With r2SCAN meta-GGA, we obtain for LaZn$_2$Ga$_5$ (space group Immm) an imaginary dielectric function ε$_2$ (interband only) at 3 eV of 16 and an imaginary dielectric function ε$_2$ (interband only) at 5 eV of 5.7.
With r2SCAN meta-GGA, we obtain for LiCa$_2$Rh$_3$ (space group R$\bar{3}$m) an imaginary dielectric function ε$_2$ (interband only) at 0.5 eV of 25, an imaginary dielectric function ε$_2$ (interband only) at 0.75 eV of 30, an imaginary dielectric function ε$_2$ (interband only) at 1 eV of 49, an imaginary dielectric function ε$_2$ (interband only) at 1.25 eV of 29, an imaginary dielectric function ε$_2$ (interband only) at 1.5 eV of 16 and an imaginary dielectric function ε$_2$ (interband only) at 2 eV of 14.
Calculations on Mg$_2$Ir$_5$SnB$_2$ (space group P4/mbm) with r2SCAN meta-GGA yield an imaginary dielectric function ε$_2$ (interband only) at 0.5 eV of 46, an imaginary dielectric function ε$_2$ (interband only) at 0.75 eV of 36, an imaginary dielectric function ε$_2$ (interband only) at 1 eV of 17, an imaginary dielectric function ε$_2$ (interband only) at 1.25 eV of 18, an imaginary dielectric function ε$_2$ (interband only) at 1.5 eV of 15 and an imaginary dielectric function ε$_2$ (interband only) at 2 eV of 17.
Calculations on Lu3Ir2Ge3 (space group Cmcm) with r2SCAN meta-GGA yield an imaginary dielectric function ε$_2$ (interband only) at 3 eV of 14 and an imaginary dielectric function ε$_2$ (interband only) at 5 eV of 9.7.